DFT results

At the r2SCAN level, Co2B (I4/mcm) shows a magnetisation μ0M in r2SCAN of 1.23 T, a self-consistent anisotropy field in r2SCAN of -4.3 T, a self-consistent bound on the energy product in r2SCAN of 0 kJ/m³ and a self-consistent magnetic hardness κ in r2SCAN of 0.00.